Calculated properties

Crystal, Symmetry, Theory, Hyperbolic bandwidth [eV], Mean imaginary part of the interband dielectric function from 800 to 2500 nm
Cu3Se2 (copper selenide), R3m, DFT-r2SCAN, 0.00, 7.8
Y5Pd4Zn intermetallic, P4/mmm, DFT-r2SCAN, 0.00, 20
Pt4AgB (platinum silver boride), C2/c, DFT-r2SCAN, 0.00, 46
Cu5Zn3 intermetallic, Cmmm, DFT-r2SCAN, 0.00, 5.1
NiGe, P6/mmm, DFT-r2SCAN, 0.00, 35
Y3Sn7 intermetallic, Cmmm, DFT-r2SCAN, 0.00, 57
Sc2MgRh intermetallic, P4/mmm, DFT-r2SCAN, 0.00, 31